At the DFT (r2SCAN) level, A15 Mo3Os shows an energy above hull of 26 meV/atom, a cohesive energy of 6.24 eV/atom, a states at Fermi level of 0.91 per eV per atom, an unenhanced Sommerfeld coefficient of 8.56 mJ/(mol K²), a density of 12.94 g/cm³ and a formation energy with spin-orbit coupling of 0.003 eV/atom. In the lab, it shows a density of 13.1 g/cm³ (approximate).
At the r²SCAN+rVV10 level, orthorhombic LaSc2Te4 [Cmcm, no. 63] shows an energy above hull of 33 meV/atom, a cohesive energy of 4.81 eV/atom, a states at Fermi level of 0.47 per eV per atom, an unenhanced Sommerfeld coefficient of 7.70 mJ/(mol K²), a density of 5.86 g/cm³ and a formation energy with spin-orbit coupling of -1.566 eV/atom.
According to DFT (r2SCAN), monoclinic BaMg2Si2O7 [C2/c, no. 15] has a vibrational entropy (50 K) of 17 J/(mol K), a vibrational entropy (100 K) of 56 J/(mol K), a vibrational entropy (200 K) of 139 J/(mol K), a vibrational entropy (298 K) of 211 J/(mol K), a vibrational entropy (600 K) of 377 J/(mol K) and a vibrational entropy (1000 K) of 518 J/(mol K).
At the PBEsol+DMFT level, monoclinic Pd2NiSi4 [C2/m, no. 12] (-1.6% uniaxial strain along [100]) shows an electronic heat capacity coefficient γ of 5.607 mJ/(mol K²).